Ag4NiF7 in P-1 by r2SCAN+U => unit cell volume (12 atoms) 160.9 Å³
monoclinic RbSO2F in #11 by PET-OMat-S (machine-learned potential) => cell volume (10 atoms) 209.3 Å³
In2Al3GaAs4P2 in Cm by PBEsol => unit cell volume 567.1 Å³, number of formula units Z 2
TaNb2N3 in C2/m by PBE => unit cell volume 259.8 Å³, number of formula units Z 4, volume per atom 10.82 Å³